We ran PET-OMat-S (machine-learned potential) on Cd$_{5}$SSe$_{2}$Te$_{2}$ (space group R3m) (remark: without LO-TO splitting) and found that its top zone-centre optical mode is 192 cm-1.
We ran PBEsol+U on chromium niobate (CrNbO$_{4}$) (space group Pbcn) (remark: without LO-TO splitting) and found that its top zone-centre optical mode is 813 cm-1.
We ran BEEF-vdW on CdHg6Te7 (space group R3m) (remark: without LO-TO splitting) and found that its top zone-centre optical mode is 135 cm-1.
We ran r2SCAN meta-GGA on sodium hexathiohypodiphosphate (Na$_{4}$P$_{2}$S$_{6}$) (space group C2/m) (remark: without LO-TO splitting) and found that its top zone-centre optical mode is 571 cm-1.
When Mg$_{4}$Hg$_{2}$SeTe$_{5}$ (space group P3m1) is calculated with DFT (PBEsol) (remark: without LO-TO splitting), the top zone-centre optical mode is 293 cm-1.
When ZnCu$_{2}$GeSe$_{2}$S$_{2}$ (space group Pmn2$_{1}$) is calculated with r2SCAN meta-GGA (remark: without LO-TO splitting), the top zone-centre optical mode is 362 cm-1.
We ran r2SCAN+rVV10 on Mn$_{3}$Sb$_{4}$N$_{4}$H$_{10}$O$_{2}$S$_{8}$ (space group P$\bar{1}$) (remark: without LO-TO splitting) and found that its top zone-centre optical mode is 3505 cm-1.
When Mg$_{3}$Pd$_{2}$Y (space group P6/mmm) is calculated with MACE-MPA-0 (machine-learned potential) (remark: without LO-TO splitting), the top zone-centre optical mode is 384 cm-1.
We ran EAM (force field) on AlW$_{6}$Ta (space group R$\bar{3}$m) (remark: without LO-TO splitting) and found that its top zone-centre optical mode is 294 cm-1.
We ran DFT (PBEsol) on VNb$_{5}$ (space group C2/m) (remark: without LO-TO splitting) and found that its top zone-centre optical mode is 206 cm-1.
We ran SevenNet-l3i5+D3(BJ) (machine-learned potential) on BiSbOS$_{2}$ (space group P4/nmm) (+1.5% biaxial strain in the (001) plane) (remark: without LO-TO splitting) and found that its top zone-centre optical mode is 495 cm-1.
When BaCsBr$_{3}$ (space group Pnma) is calculated with HISS (remark: without LO-TO splitting), the top zone-centre optical mode is 147 cm-1.